| formula | space group | method | result |
|---|---|---|---|
| Rh2ZnMgN2 | P4/mmm | HSE12s | unit-cell volume 70.83 Å³; number of atoms in the cell 6 |
| CaGe2 | I4/mmm | DFT (LDA) | unit-cell volume 125.0 Å³; number of atoms in the cell 6 |
| Al3InAs4 | Pmm2 | PET-OMat-S (machine-learned potential) | unit-cell volume (8 atoms) 199.1 Å³ |
| Sn4Pb4S2TeSe5 | Pm | DFT (r2SCAN) | unit-cell volume 458.8 Å³; number of formula units Z 1 |
| Al3In3SbP2As3 | P31m | PET-OMat-S (machine-learned potential) | unit-cell volume (12 atoms) 316.4 Å³ |
| Sn2ZnHgAs4 | I-4 | r2SCAN+rVV10 | unit-cell volume 423.5 Å³; number of formula units Z 2 |
| Ga2Rh4La3 | C2/m | DFT (r2SCAN) | unit-cell volume 380.0 Å³; number of atoms in the cell 18 |
| NbTaO4 | P2_1/c | SevenNet-l3i5 (machine-learned potential) | unit-cell volume 146.1 Å³; number of formula units Z 2; volume per atom 12.18 Å³ |